At the PBEsol level, Cu9MnNb2 (space group P4/mmm, tetragonal) (at the lattice parameters of Nb2MnPt9) shows a magnetic moment of 0.44 μB/atom. At the r2SCAN level, LaTi2Ga4 (space group I4/mmm) shows a states at the Fermi level per eV per atom of its element (La 5d) of 0.54, a states at the Fermi level per eV per atom of its element (La 4f) of 0.084, a states at the Fermi level per eV per atom of its element (Ti 3d) of 1.04, a states at the Fermi level per eV per atom of its element (Ga 4s) of 0.038 and a states at the Fermi level per eV per atom of its element (Ga 4p) of 0.23. At the r2SCAN with HSE06 band edges level, V on Hf's site in Ca2HfZrO6 (space group P21/c) shows an emission width at 300 K (electron capture at charge +1) of 0.66 eV. According to HSE06+BSE, CH3N3O2S (space group P-1, triclinic) has a binding energy of the lowest direct exciton of 3.940 eV and an energy of the lowest bright exciton of 4.337 eV. At the PBEsol level, Nb3Zn (space group Pm-3m) shows a lowest optical phonon at the zone centre (negative if imaginary) of 182.9 cm⁻¹. At the HSE06 level, a Eu-for-Ba substitution (Eu_Ba) in NbBaSbO6 (space group P-31c, trigonal) shows a transition level above valence band (+1/0) of 2.67 eV and a transition level below conduction band (+1/0) of 1.54 eV. At the PET-OMat-S (machine-learned potential) level, Ni5Pt6Co (space group Cmmm, orthorhombic) shows a bulk modulus of 206 GPa. At the SevenNet-l3i5+D3(BJ) (machine-learned potential) level, ZnN2F2 (space group C2/m) (at 2 GPa) shows a volume of 13.5 Å³/atom. According to PET-OMat-S (machine-learned potential), ordered Mg0.25Hg0.5Zn0.25S (space group R3m, rhombohedral) has a formation energy of -0.60 eV/atom. According to r2SCAN, In4Cu2Y3 (space group C2/m, monoclinic) has a volume of 22.9 Å³/atom. According to r2SCAN, LaMg2H7 (space group P41212) (at 300 K) has a frequency below which heat is carried (50%) of 62 cm-1 and a frequency below which heat is carried (90%) of 173 cm-1. At the r2SCAN level, AlIrRhZr (space group F-43m, cubic) shows a permittivity at 633 nm (ε1) of 3.7 and a permittivity at 633 nm (ε2) of 20. According to HSE06, ZnCu2SiTe2S2 (space group C2, monoclinic) has a calculated least direct gap of 1.63 eV. At the r2SCAN level, Pu2U3CeN6 (space group C2/m, monoclinic) shows a sizes of spin moments (with spin-orbit coupling, Ce) of 0.48 μB, a sizes of spin moments (with spin-orbit coupling, Pu) of 4.14 μB and a net spin moment (with spin-orbit coupling) of 3.79 μB per formula unit. According to r2SCAN, Ag2HgSiSe2S2 (space group Pmn21) has a density of 5.76 g/cm³, an energy above competing phases of 39 meV/atom and a cohesive energy of 3.09 eV/atom. According to r2SCAN with HSE06 band edges, C on the Al site (C_Al) in Al5C3N (space group P63/mmc, hexagonal) (Wyckoff position 4f (1/3, 2/3, 0.05)) (remark: further charges may be stable) has a transition level above valence band (+1/-1) of 1.86 eV and a transition level below conduction band (+1/-1) of 0.46 eV.